Computed values

- orthorhombic FeIrO4 in Cmmm: r2SCAN cell volume V (Z = 2) 125.9 Å³
- tetragonal MgN2Sn in I-42d: PET-OMAD-S (machine-learned potential) cell volume 223.3 Å³, number of atoms in the cell 16
- tetragonal IOPr in P4/nmm: PET-OMat-S (machine-learned potential) unit cell volume 167.2 Å³, number of formula units Z 2
- tetragonal InNd4S9Sb in P43212: RPBE cell volume 3076 Å³, number of atoms in the cell 120
- Hf3TaN4 in R-3m: vdW-DF-cx cell volume (hexagonal axes, Z = 3) 271.9 Å³
- monoclinic CaMg5S6 in C2/m: r2SCAN unit cell volume 444.7 Å³, number of atoms in the cell 24
- tetragonal PbSe4Sr4Te in I4/m: r2SCAN volume of the conventional unit cell (Z = 2) 638.5 Å³, volume per atom 31.93 Å³
- triclinic Cu3O8W2 in P-1: r2SCAN unit cell volume 306.3 Å³, number of atoms in the cell 26, volume per atom 11.78 Å³
- orthorhombic AsN3Zn2 in Cmc21: r2SCAN+rVV10 volume of the conventional unit cell 273.4 Å³, number of formula units Z 4, volume per atom 11.39 Å³
- rhombohedral Al2Ga3PSb4 in R3m: r2SCAN unit cell volume (hexagonal axes) 822.1 Å³, number of formula units Z 3, volume per atom 27.40 Å³
- hexagonal CrFeIr6 in P-6m2: r2SCAN cell volume V (Z = 1) 109.8 Å³
- monoclinic GeSiSn2 in Cm: PBEsol cell volume 175.1 Å³, number of formula units Z 2
- monoclinic Al2O3 in C2/c: r2SCAN cell volume 231.2 Å³, number of atoms in the cell 20
- tetragonal Mg2O4Si in P4/nmm: r2SCAN cell volume 171.2 Å³, number of atoms in the cell 14, volume per atom 12.23 Å³
- trigonal CGa2Ti6 in P-3m1: r2SCAN cell volume (Z = 1) 135.5 Å³
- Ba2Sn in Fm-3m: r2SCAN+rVV10 unit cell volume 586.0 Å³, number of formula units Z 4, volume per atom 48.83 Å³
- Co2N in Pnnm: r2SCAN+rVV10 cell volume V 52.91 Å³, number of atoms in the cell 6
- chernovite-(Y) (AsO4Y): HSE06 unit-cell volume 313.0 Å³, number of formula units Z 4, volume per atom 13.04 Å³
- trigonal ordered Hg0.5Cd0.5S in P3m1: LDA unit cell volume 96.87 Å³, number of atoms in the cell 4
- hexagonal Al2Co3Ru3 in P-6m2: SevenNet-l3i5 (machine-learned potential) unit cell volume (Z = 1) 102.6 Å³
- NaCl-type SeSn: r2SCAN+rVV10 cell volume V 214.4 Å³, number of formula units Z 4
- Al3Cu4 in I4/mmm: r2SCAN unit-cell volume 179.1 Å³, number of atoms in the cell 14
- KAg2PSe4 in I222: PBEsol volume of the unit cell (16 atoms) 402.0 Å³, volume per atom 25.13 Å³
- Cs2SiH6 in Fm-3m: HSE06 unit cell volume 623.6 Å³, number of formula units Z 4
- CdHgZn2S4 in P3m1: PBEsol volume of the conventional unit cell (8 atoms) 176.0 Å³, volume per atom 22.00 Å³
- tetragonal Ba3Li2Zn in P4/mmm: r2SCAN+D4 cell volume V (Z = 1) 238.6 Å³
- tetragonal HfPd2 in I4/mmm: r2SCAN cell volume 101.0 Å³, number of formula units Z 2
- orthorhombic Ge3Mo2Si5Ti2 in Amm2: optB88-vdW unit cell volume 359.5 Å³, number of formula units Z 2
- tetragonal C3Hf2Nb2 in I4/mmm: SevenNet-0 (machine-learned potential) volume of the unit cell 189.0 Å³, number of atoms in the cell 14
- hexagonal AlFe3Ta2 in P63/mmc: r2SCAN unit cell volume 163.9 Å³, number of formula units Z 2
- orthorhombic CoSiV in Pnma: PET-OMAD-S (machine-learned potential) cell volume 139.9 Å³, number of atoms in the cell 12
- reidite (O4SiZr) in I41/a: PBEsol conventional cell volume 235.0 Å³, number of atoms in the cell 24